Computed values

Sc on Hf's site in Hf7TiO16 (P-1) was studied in derived from HSE06, and from the study of a defect (r2SCAN, against HSE06's band edges), where its distance of the dopant's acceptor level from the nearer band edge equals 0.88 eV.